{"formula": "monoclinic ZrO2", "case": "hydrogen-fluorine pair (H_i–F_O)", "xc": "HSE06", "remark": "at or just beyond a band edge in HSE06", "(0/2-) transition level above the valence band [eV]": 5.29, "(0/2-) transition level below the conduction band [eV]": -0.08}
{"formula": "CuAu-type InGaAs2", "case": "arsenic self-interstitial", "xc": "r²SCAN+rVV10 with HSE06 band edges", "(+/0) donor level above the valence band [eV]": 0.54, "(+/0) donor level below the conduction band [eV]": 0.17}
{"formula": "zinc-blende GaAs", "sg": "F-43m", "case": "As on Ga's site next to As on Ga's site", "xc": "HSE06", "remark": "the host may rearrange around As_Ga–As_Ga(0)", "(2+/0) transition level above the valence band [eV]": 0.71, "(2+/0) transition level below the conduction band [eV]": 0.64}
{"formula": "RbTmP4O12", "sg": "P21/c", "case": "Cl on O's site, site 4e at 0.16 0.71 0.1", "xc": "HSE06", "remark": "4f levels left out", "(+/-) transition level above the valence band [eV]": 4.35, "(+/-) transition level below the conduction band [eV]": 3.23}